compound  symmetry  functional  r2SCAN gap without the coupling [eV]
Fr3Cd2Cl7  I4/mmm  r²SCAN  3.15
orthorhombic KLaF<sub>4</sub>  Pnma  r²SCAN  7.19
triclinic HgGa<sub>2</sub>Se<sub>3</sub>S  P1  r²SCAN  1.56
monoclinic Cs<sub>5</sub>NpS<sub>6</sub>  C2/m  r²SCAN  0.62
triclinic RaAlSi<sub>5</sub>O<sub>2</sub>N<sub>7</sub>  P1  r²SCAN  4.37
elpasolite Rb2NaAlF6  Fm-3m  r²SCAN  8.15
alpha-NaAlO<sub>2</sub>  -  r²SCAN  5.90
cubic K<sub>2</sub>PdHgH<sub>6</sub>  Fm-3m  r²SCAN  1.32
orthorhombic Ca<sub>3</sub>Al<sub>2</sub>As<sub>4</sub>  Pnnm  r²SCAN  1.18
monoclinic Pt(NH<sub>3</sub>)<sub>2</sub>(NO<sub>2</sub>)<sub>2</sub>  C2/m  r²SCAN  2.57
tetragonal Nb<sub>2</sub>Rh<sub>2</sub>GaBi  I-42d  r²SCAN  0.67
KCaAsCl6  P312  r²SCAN  3.85